1. Na₃CaFeO₄ (space group P-1): r2SCAN+U volume per atom 13.9 Å³/atom
2. Sn5S2Se2Te (space group R3m), at 1 GPa: r²SCAN (remark: doubtful: the cell's symmetry or starting geometry may have kept it from a lower structure) volume per atom 26.6 Å³/atom